DFT results

alpha-arsenic; vdW-DF3-opt2; volume of the conventional unit cell (hexagonal axes): 132.0 Å³; number of atoms in the cell: 6; volume per atom: 22.00 Å³
trigonal SrMgRh2Ge2 [P-3m1]; DFT-r2SCAN; unit cell volume: 116.7 Å³; number of formula units Z: 1; volume per atom: 19.45 Å³
ThOBr2 [P63/mmc]; DFT-r2SCAN; unit cell volume: 211.0 Å³; number of formula units Z: 2
CuIrS2 [P21/m]; LDA+U; conventional cell volume: 141.4 Å³; number of atoms in the cell: 8
monoclinic LuWN3 [C2/m]; DFT-r2SCAN; cell volume (20 atoms): 278.1 Å³
orthorhombic Ga5As5H5I2BrCl2 [Pmn2_1]; HSE06+D3; unit cell volume (Z = 2): 901.6 Å³; volume per atom: 22.54 Å³
cubic GaGe3As4 [P4_332]; r²SCAN+rVV10; cell volume V: 1562 Å³; number of atoms in the cell: 64
tetragonal BaTiS2O [P4/mmm]; BLYP; unit cell volume (5 atoms): 103.1 Å³; volume per atom: 20.62 Å³